DFT results

- TmTa2B6 (P6/mmm): r²SCAN coherence length ξ of the defect-free superconductor calculated with the r2SCAN functional 1586 nm, defect-free London length λ_L with the r2SCAN functional 36 nm, electron–phonon coupling constant times mean square phonon energy in r2SCAN 934 meV², α²F-weighted log-average phonon energy from r2SCAN 28.8 meV
- Zr5NbC6 (C2/m, monoclinic): r²SCAN coherence length ξ of the defect-free superconductor calculated with the r2SCAN functional 2003 nm, defect-free London length λ_L with the r2SCAN functional 53 nm, electron–phonon coupling constant times mean square phonon energy in r2SCAN 884 meV², α²F-weighted log-average phonon energy from r2SCAN 37.6 meV